When rhombohedral Ca2Zn15Ga2 [R-3m] is calculated with r²SCAN, the ħω_p is 4.54 eV, the rms band velocity at the Fermi level is 7.50 ×10⁵ m/s, the ρ_0λ product is 19.3 ×10⁻¹⁶ Ω m², the ω_p,min is 4.52 eV, the maximum Drude plasma frequency is 4.55 eV and the resistivity–mean free path product along the best axis is 18.9 ×10⁻¹⁶ Ω m².